Calculated properties

orthorhombic perovskite strontium zirconium oxide in Pnma, No. 62 / r²SCAN / volume of the unit cell (Z = 4): 277.8 Å³ / volume per atom: 13.89 Å³
MgRh6As4 in P-6m2, No. 187 / r²SCAN / volume of the unit cell: 166.7 Å³ / number of formula units Z: 1
PbGe in P63mc, No. 186 / PET-MAD-S 1.6 (machine-learned potential) / volume of the unit cell (Z = 4): 258.1 Å³
SiPS3 in Pc, No. 7 / r2SCAN+rVV10 / volume of the unit cell (20 atoms): 466.7 Å³
Na3NpZr2S6 in C2/m, No. 12 / r²SCAN / volume of the unit cell (Z = 2): 505.4 Å³
Hf2N2O in C2/c, No. 15 / r²SCAN / volume of the unit cell: 247.4 Å³ / number of formula units Z: 4
trititanium aluminide (Ti3Al) in P63/mmc, No. 194 / GGA-PBEsol / volume of the unit cell (8 atoms): 129.1 Å³
LiY2Te3 in Immm / r2SCAN+rVV10 / volume of the unit cell: 339.7 Å³ / number of atoms in the cell: 12
lead carbodiimide (PbCN2) in Pnma, No. 62 / rev-vdW-DF2 / volume of the unit cell: 253.3 Å³ / number of formula units Z: 4 / volume per atom: 15.83 Å³
SrO in P63/mmc / r2SCAN+rVV10 / volume of the unit cell: 202.9 Å³ / number of formula units Z: 6
MgPdAu6 in I4/mmm, No. 139 / GGA-PBEsol / volume of the unit cell (Z = 2): 265.4 Å³ / volume per atom: 16.59 Å³
Lu(IO3)3 in P21/c, No. 14 / r²SCAN / volume of the unit cell (52 atoms): 790.9 Å³ / volume per atom: 15.21 Å³
Pb8Ti15TcO39N in Cm, No. 8 / r2SCANh / volume of the unit cell (128 atoms): 1752 Å³ / volume per atom: 13.69 Å³
Mg2HgSe2Te in Cm, No. 8 / GGA-PBEsol / volume of the unit cell: 350.0 Å³ / number of formula units Z: 2
α-GeSe in Pnma / rev-vdW-DF2 / volume of the unit cell (8 atoms): 187.6 Å³
Mg2CdF6 in Pbcn, No. 60 / r2SCAN+rVV10 / volume of the unit cell (36 atoms): 418.3 Å³
Sc2GaN3 in Immm, No. 71 / GGA-PBE / volume of the unit cell (Z = 2): 131.7 Å³
PbHgSe2 in R3m, No. 160 / LDA / volume of the unit cell (hexagonal axes): 361.9 Å³ / number of formula units Z: 3
YCuTe2 in P-3m1, No. 164 / PET-OMat-S+D3(BJ) (machine-learned potential) / volume of the unit cell: 98.82 Å³ / number of atoms in the cell: 4 / volume per atom: 24.70 Å³
Al2PAs in R-3m, No. 166 / optB88-vdW / volume of the unit cell (hexagonal axes): 559.9 Å³ / number of formula units Z: 6 / volume per atom: 23.33 Å³
TiO2 in Fd-3m / r²SCAN / volume of the unit cell: 581.3 Å³ / number of formula units Z: 8 / volume per atom: 24.22 Å³
Gd10Mg4Zn5 in I4/m, No. 87 / r²SCAN / volume of the unit cell: 978.5 Å³ / number of formula units Z: 2
LiZnSn in F-43m, No. 216 / r²SCAN / volume of the unit cell (12 atoms): 229.8 Å³
LaNiON in Pmmm, No. 47 / HSE / volume of the unit cell (4 atoms): 51.78 Å³
ordered Hf0.5Zr1.5Pd in P4mm, No. 99 / MS-B86bl / volume of the unit cell: 118.6 Å³ / number of atoms in the cell: 6 / volume per atom: 19.76 Å³
C2HgN2Se2 in P21/c, No. 14 / rVV10 / volume of the unit cell (Z = 2): 301.4 Å³
LaFe2Ge2 in I4/mmm, No. 139 / HSE / volume of the unit cell: 169.8 Å³ / number of atoms in the cell: 10
Rb2Li3InTe4 in C222 / GGA-PBE / volume of the unit cell (Z = 2): 659.2 Å³
Zn6SeTe5 in P1, No. 1 / GGA-PBEsol / volume of the unit cell: 323.4 Å³ / number of formula units Z: 1
Na2ScCrO4 in P2/m, No. 10 / SCAN+rVV10 / volume of the unit cell (8 atoms): 86.07 Å³ / volume per atom: 10.76 Å³
CsRbBr2F2 in I4mm / optPBE-vdW / volume of the unit cell: 356.7 Å³ / number of atoms in the cell: 12
Pd5Au7 in C2/m / r²SCAN / volume of the unit cell (Z = 2): 394.1 Å³ / volume per atom: 16.42 Å³